Within PBEsol, La3CdO (space group No. 221) is found to have a formation energy of -1.3 eV per atom.

Mn2C (space group No. 58) (uniaxial [010] strain of +1.6%) was studied in PBEsol, where its net magnetic moment equals 1.0 μB per atom.

Within r2SCAN, SrAu4Sn (space group No. 12) is found to have a states at Fermi level with spin-orbit coupling of 0.40 per eV per atom.

SrCaZnP2 (space group Cmc21) was studied in r2SCAN, where its rms displacement at 298 K (Sr, a) equals 0.092 Å, its rms displacement at 298 K (Sr, b) equals 0.093 Å, its rms displacement at 298 K (Sr, c) equals 0.125 Å, its rms displacement at 298 K (Ca, a) equals 0.089 Å, its rms displacement at 298 K (Ca, b) equals 0.103 Å and its rms displacement at 298 K (Ca, c) equals 0.085 Å.